RbUSbO6 (Imma); r²SCAN; computed band gap 1.92 eV
Fr3CoF6 (P-1); HSE; computed band gap 4.22 eV